First-principles data

r²SCAN predicts that intermetallic YMnAl (space group Pnma, No. 62) has a worst-axis ρ0λ of 57.4 ×10⁻¹⁶ Ω m².
r²SCAN gives intermetallic Rh₃PdAl₄ (space group P4/mmm, No. 123) a heat of formation of -1.08 eV per atom.